| compound | symmetry | functional | remark | result |
|---|---|---|---|---|
| Ni4Zn | I4/m | DFT-r2SCAN | - | cell volume (Z = 2) 109.1 Å³ |
| KNa4Sb4 | Immm | r2SCAN+rVV10 | - | volume of the conventional unit cell 489.6 Å³; number of atoms in the cell 18 |
| B27 FeB | - | DFT-PBE | doubtful | cell volume 65.49 Å³; number of atoms in the cell 8 |
| Zr2Zn2GaSn | P-6m2 | optPBE-vdW | - | unit cell volume (Z = 1) 113.3 Å³ |
| NdHfGeTaO8 | C2 | DFT-r2SCAN | - | volume of the conventional unit cell 281.0 Å³; number of formula units Z 2 |
| Nb5Pb | Cmmm | MACE-MPA-0 (machine-learned potential) | - | unit-cell volume (Z = 2) 228.6 Å³ |
| Ti8MoWCo6 | I4/mmm | DFT-PBEsol | - | volume of the unit cell 426.7 Å³; number of formula units Z 2; volume per atom 13.33 Å³ |
| Si3GeO8 | Cmmm | MACE-MPA-0+D3(BJ) (machine-learned potential) | - | unit cell volume 200.3 Å³; number of atoms in the cell 24; volume per atom 8.345 Å³ |
| RbMo2O4 | P-1 | DFT-r2SCAN | - | unit-cell volume 199.6 Å³; number of formula units Z 2 |
| Ag2Ga2SeS3 | P1 | DFT-PBEsol | - | volume of the conventional unit cell (8 atoms) 173.6 Å³ |
| Pd5CdAs | P4/mmm | DFT-r2SCAN | - | cell volume (7 atoms) 113.0 Å³; volume per atom 16.14 Å³ |
| La3Ge2N3O4 | I-4m2 | SevenNet-0 (machine-learned potential) | - | volume of the conventional unit cell (Z = 2) 311.0 Å³ |
| Pd2Au5Ag2 | C2/m | DFT-PBEsol | - | unit cell volume 293.3 Å³; number of formula units Z 2 |
| BiAsO4 | I41/amd | DFT-PBEsol | - | conventional cell volume (24 atoms) 343.5 Å³ |
| Sr3SnSe4 | Pm-3m | MS0 | - | unit cell volume 243.0 Å³; number of formula units Z 1 |
| rock-salt SnTe | Fm-3m | DFT (LDA) | - | unit cell volume 240.6 Å³; number of atoms in the cell 8 |
| alpha-B6O | - | DFT-PBEsol | - | unit-cell volume (hexagonal axes, 42 atoms) 305.8 Å³ |
| BaIn2O2 | I41/amd | DFT-r2SCAN | - | volume of the conventional unit cell (Z = 4) 471.0 Å³ |
| HgZnSe2 | P3m1 | DFT-r2SCAN | - | cell volume V 103.8 Å³; number of formula units Z 1; volume per atom 25.96 Å³ |
| Ga2Mo3O12 | Pbcn | DFT-r2SCAN | - | unit cell volume 1085 Å³; number of formula units Z 4; volume per atom 15.95 Å³ |
| W4NiGaS8 | F-43m | DFT-r2SCAN | - | cell volume 966.5 Å³; number of formula units Z 4; volume per atom 17.26 Å³ |
| CuAg8In2 | C2/m | DFT-r2SCAN | - | volume of the unit cell 388.5 Å³; number of formula units Z 2 |
| LiNbO3 | C2/m | SevenNet-0 (machine-learned potential) | - | cell volume V 252.0 Å³; number of formula units Z 4 |
| hexacelsian (BaAl2Si2O8) | P-3 | DFT-r2SCAN | - | unit cell volume 190.2 Å³; number of atoms in the cell 13 |